Simulation summary

According to optPBE-vdW, ScNbCo4 (F-43m) has a unit-cell volume of 311.5 Å³ and a number of formula units Z of 4.